DFT results

crystal  space group  functional  remark  result
Bi$_{2}$Rh$_{2}$La  P2$_{1}$/m  r2SCAN  -  volume of the conventional unit cell (10 atoms) 237.4 Å³
SnZnAg$_{2}$Se$_{3}$Te  Cm  MACE-MPA-0+D3(BJ) (machine-learned potential)  -  volume of the conventional unit cell 436.0 Å³; number of formula units Z 2; volume per atom 27.25 Å³
AuPdBa$_{4}$  C2/c  r²SCAN+rVV10  -  volume of the conventional unit cell 1104 Å³; number of formula units Z 4
CsTl2HgCl5  I4/mcm  r²SCAN+rVV10  -  volume of the conventional unit cell (36 atoms) 1075 Å³
AlInCu$_{2}$Se$_{4}$  I$\bar{4}$  LDA  -  volume of the conventional unit cell 353.1 Å³; number of atoms in the cell 16
Sr3Fe3TaSi2O14  P321  r²SCAN+U  -  volume of the conventional unit cell 308.9 Å³; number of formula units Z 1
cubic strontium titanium trioxide  Pm$\bar{3}$m  revTPSS  -  volume of the conventional unit cell 60.60 Å³; number of formula units Z 1
PdTiSi  P6$_{3}$mc  HSEsol  -  volume of the conventional unit cell (6 atoms) 88.26 Å³
Pd$_{3}$Y$_{4}$  R$\bar{3}$m  r2SCAN  -  volume of the conventional unit cell (hexagonal axes) 503.8 Å³; number of formula units Z 3; volume per atom 23.99 Å³
TaY$_{3}$O$_{7}$  Cmcm  PBEsol  -  volume of the conventional unit cell (44 atoms) 570.5 Å³; volume per atom 12.96 Å³
Ga$_{4}$PAs$_{2}$Sb  I$\bar{4}$2m  PET-OMat-S (machine-learned potential)  -  volume of the conventional unit cell 390.8 Å³; number of atoms in the cell 16
Zn$_{2}$IrY$_{8}$  C2/m  PBEsol  -  volume of the conventional unit cell 561.0 Å³; number of formula units Z 2
In$_{3}$C$_{2}$F  Pm  r2SCAN  -  volume of the conventional unit cell 1395 Å³; number of formula units Z 12
ZnSr$_{2}$O$_{3}$  C2/c  r2SCAN  -  volume of the conventional unit cell 723.4 Å³; number of formula units Z 8
Li7Cu  Cmmm  LDA  -  volume of the conventional unit cell 258.5 Å³; number of atoms in the cell 16
rock-salt SnAs  Fm-3m  PBEsol  -  volume of the conventional unit cell (8 atoms) 186.0 Å³
GaRhTi$_{2}$  F$\bar{4}$3m  r2SCAN  -  volume of the conventional unit cell 239.5 Å³; number of formula units Z 4
LaMnSnO  P4/nmm  r2SCAN  -  volume of the conventional unit cell (Z = 2) 175.9 Å³
Cu$_{4}$HgHf  F$\bar{4}$3m  r2SCAN  -  volume of the conventional unit cell (24 atoms) 337.7 Å³; volume per atom 14.07 Å³
V$_{2}$Ba$_{3}$O$_{7}$  I4/mmm  PBE  -  volume of the conventional unit cell 336.3 Å³; number of formula units Z 2
ScInN2  R3m  PBEsol  -  volume of the conventional unit cell (hexagonal axes) 178.0 Å³; number of formula units Z 3
HfRh3  Pm-3m  PBE+D3  -  volume of the conventional unit cell (Z = 1) 59.68 Å³
Zn$_{3}$Fe$_{2}$Ce  P6/mmm  r2SCAN  doubtful  volume of the conventional unit cell 98.06 Å³; number of atoms in the cell 6; volume per atom 16.34 Å³
BiY$_{2}$As  I4$_{1}$/amd  r2SCAN  -  volume of the conventional unit cell (Z = 4) 450.9 Å³